r2SCAN run on Y2BiO5 (P21/c) finished: states at the Fermi level per eV per atom of its element (Y 4d) = 0.005, states at the Fermi level per eV per atom of its element (Bi 6s) = 0.098, states at the Fermi level per eV per atom of its element (Bi 6p) = 0.027, states at the Fermi level per eV per atom of its element (O 2p) = 0.070
r2SCAN run on Y3RhIr2Ga2Sn (Amm2) finished: states at the Fermi level per eV per atom of its element (Sn 5p) = 0.55
r2SCAN run on Hf7AuC5 (Cmcm) finished: states at the Fermi level per eV per atom of its element (Hf 5d) = 0.35, states at the Fermi level per eV per atom of its element (Au 5d) = 0.12, states at the Fermi level per eV per atom of its element (C 2p) = 0.086
r2SCAN run on HfNi9Ge2 (P4/mmm) finished: states at the Fermi level per eV per atom of its element (Hf 5d) = 0.069, states at the Fermi level per eV per atom of its element (Ni 3d) = 0.48, states at the Fermi level per eV per atom of its element (Ge 4s) = 0.022, states at the Fermi level per eV per atom of its element (Ge 4p) = 0.12